Computed values

Al₃Cu₃Ag (R3m) was studied in SOGGA, where its unit-cell volume (hexagonal axes) equals 288.8 Å³ and its number of atoms in the cell equals 21.
Pd₂Rb₆O₅ (Cm) was studied in r²SCAN, where its volume of the unit cell (Z = 2) equals 592.5 Å³.